{"compound": "CsLiTe2", "space_group": "I-42d", "method": "r2SCAN+rVV10", "ε_2^inter(0.5 eV)": 0.42, "ε_2^inter(0.75 eV)": 0.23, "ε_2^inter(1 eV)": 0.50, "ε_2^inter(1.25 eV)": 0.45, "ε_2^inter(1.5 eV)": 0.37, "ε_2^inter(2 eV)": 0.73}
{"compound": "Al2Gd3Ni6", "space_group": "Im-3m, #229", "method": "DFT (r2SCAN)", "ε_2^inter(0.5 eV)": 90, "ε_2^inter(0.75 eV)": 57, "ε_2^inter(1 eV)": 35, "ε_2^inter(1.25 eV)": 26, "ε_2^inter(1.5 eV)": 31, "ε_2^inter(2 eV)": 25}